Simulation summary

r2SCAN run on BaYSe2F (P4/mmm) finished: average volume per atom = 27 A^3/atom
r2SCAN+rVV10 run on Fr2LiAmCl6 (Fm-3m) finished: average volume per atom = 30 A^3/atom